{"formula": "MgCd₇Te₈", "sg": "F4̄3m", "case": "In incorporated on the Cd sublattice, 4b site (0.5, 0.5, 0.5), under growth conditions most favorable to the defect", "xc": "r2SCAN+rVV10 with HSE06 band edges", "ΔHf (EF = E_VBM + Eg/2) [eV]": 0.00}
{"formula": "Na2PHS4", "sg": "Pmn21", "xc": "r2SCAN+rVV10", "calculated direct band gap [eV]": 2.91}
{"formula": "γ-CuMoO₄", "xc": "r2SCAN", "1D u_rms(Cu) at 298 K [Å]": 0.087, "1D u_rms(Mo) at 298 K [Å]": 0.073, "1D u_rms(O) at 298 K [Å]": 0.105}
{"formula": "Ag₂In₃Sn₃", "sg": "C222", "xc": "r2SCAN+SOC", "cell volume per atom [Å^3/atom]": 24.1}